{"formula": "BeZr₂Ge₂SiSe", "sg": "#129", "xc": "DFT-r2SCAN", "net magnetic moment [μB/formula unit]": 0.00}
{"formula": "Sn₄CoFe", "sg": "#97", "xc": "DFT-HSE06", "remark": "other calculations of this phase find no net moment", "net magnetic moment [μB/formula unit]": 4.13}
{"formula": "Zn₅Rh", "sg": "#71", "xc": "DFT-r2SCAN", "net magnetic moment [μB/formula unit]": 0.00}
{"formula": "IrOF4", "sg": "I4/m", "xc": "r2SCAN+rVV10", "net magnetic moment [μB/formula unit]": 0.00}